Calculated properties

Calculations on Ba₂TiOF₆ [Cc] with GW (G₀W₀@r²SCAN) yield a calculated bandgap of 7.16 eV.